* tetragonal calcium wolframate, Li incorporated on the Ca sublattice (Li_Ca): r2SCAN with HSE06 band edges (0/-) level relative to the valence band maximum 0.99 eV, (0/-) level's depth below the conduction band minimum 4.69 eV
* tetragonal Zr8AsP3 [I4mm, #107]: DFT-LDA density of states N(E) averaged over approximately EF ± 0.4 eV 0.604 states/eV per atom
* Cu(110)/ZnSe2(110): r2SCAN+rVV10 shortest nearest-neighbour distance across the interface 2.32 Å, interface dipole potential -0.301 eV
* monoclinic Ga2TeSeS [Cc, #9]: r2SCAN+rVV10 hole effective mass at 20° from the normal to the ab plane 0.84 mₑ, hole effective mass mh* at 2° to the [10−1] axis 1.4 mₑ, b-axis hole effective mass 1.4 mₑ
* RbCrTeO6 [P312], at 15 GPa: r2SCAN+SOC net magnetization 0.1 μB/atom
* triclinic magnesium chromium tungsten oxide (Mg2CrWO6) [P1, #1]: r2SCAN+U energy above the hull (EAH) 82 meV per atom, calculated density 6.10 g cm⁻³
* hexagonal intermetallic RhCo6Al [P-6m2, #187]: PET-OMat-S (machine-learned potential) frequency of the lowest Γ-point optical mode (negative values denote imaginary frequencies) 105.5 1/cm
* Mg5Si2O8F2 [P21/c], at 300 K: r²SCAN κ_lat 9.2 W/m·K, κ_lat without phonon-isotope scattering 9.3 W/m·K, polycrystalline lattice thermal conductivity (100 nm grain size) 6.3 W/m·K, lattice thermal diffusivity 3.3 mm²/s, isochoric heat capacity per unit volume 2.76 MJ/(m³ K), heat-capacity-weighted anharmonic phonon linewidth as a percentage of frequency 1.3
* HfZr2TiSe8 [P3m1], Te substituting for Se (site 7 of 8), 1 in 32: rev-vdW-DF2 (remark: doubtful: it includes the strain energy of another functional's geometry) ΔE_sub 0.7 eV
* monoclinic intermetallic ZrTiZn10 [C2/m, #12]: rVV10 (remark: doubtful: it includes the strain energy of another functional's geometry) mixing enthalpy with respect to Cmmm ZrZn5 and Cmmm TiZn5 6.014 meV per atom
* tetragonal Sr2HfO3F2 [P4/nmm, #129]: r²SCAN (remark: without LO-TO splitting) ω_max(Γ) 754 1/cm
* tetragonal MoGeSi [P4/nmm, #129], (001)-oriented surface: r²SCAN surface energy 1.4 J m-2
* trigonal Ag2Hf(PO4)2 [P-3, #147], electrons as charge carriers: r2SCAN + spin-orbit coupling maximum PF/τ at room temperature 3.2 ×10¹⁰ W/(m K² s), maximum PF/τ at 600 K 8.5 ×10¹⁰ W/(m K² s), maximum PF/τ at 900 K 15 ×10¹⁰ W/(m K² s)
* cubic intermetallic Zr4Rh7Ga6 [Im-3m, #229]: r²SCAN E_f -0.8 eV/atom
* Ni3P(101)/MgTa2O6(100): r2SCAN+rVV10 (remark: this method failed a lab check: work of separation) work of separation 0.942 J m-2
* GaNbO4 [C2/m], +3% biaxial strain in the (010) plane: GGA-PBEsol frequency of the lowest Γ-point optical mode (negative values denote imaginary frequencies) 118.0 1/cm